Simulation summary

formula  symmetry  functional  unscreened plasma frequency [eV]  r.m.s. Fermi speed [×10⁵ m/s]  ρλ [×10⁻¹⁶ Ω m²]  lowest plasma frequency ω_p [eV]  largest principal value of ω_p [eV]  resistivity–mean free path product along the best axis [×10⁻¹⁶ Ω m²]
SrNiCuAl5  Imm2  r2SCAN  5.14  8.33  16.1  4.61  5.80  13.2